Calculated properties

Crystal & Space group & Functional & Remark & Net magnetic moment [μB per formula unit] \\
\hline
CaMg7O12Zn4 & P3m1 & r2SCANh & - & 0.00 \\
hollandite-type AlKO8Ti3 & Cm & r2SCAN & - & 0.00 \\
Sn5Ge3O12 & R-3 & r2SCAN & - & 0.00 \\
RuRh2In & Fm-3m & r2SCAN & another spin order may be lower & 4.26 \\
Cl6H2Ru & C2/c & r2SCAN+rVV10 & - & 2.00 \\
Be2EuGe2Li2 & R-3m & r2SCAN+rVV10 & the magnetic order is undecided & 7.05 \\
AgRuF4 & P21/c & r2SCAN+rVV10 & the magnetic order is undecided & 1.00 \\
Co3Pt18Ti6Zr & P-3m1 & PBE & another spin order may be lower & 2.5 \\
SnO(OH)2 & Cm & r2SCAN+rVV10 & - & 0.00 \\
RbScHfO4 & P21/m & HSE06 & - & 0.00 \\
Cd8Te7S & F-43m & r2SCAN+rVV10 & - & 0.00 \\
IrLu2Os & Fm-3m & r2SCAN & - & 0.00 \\